r2SCAN meta-GGA predicts that Ti3Pt2N2 (R-3m) (remark: the magnetic order is undecided) has a net magnetisation of 0.00 μB per formula unit.
r2SCAN meta-GGA predicts that Na5SrSnSb (R3m) has a net magnetisation of 0.00 μB per formula unit.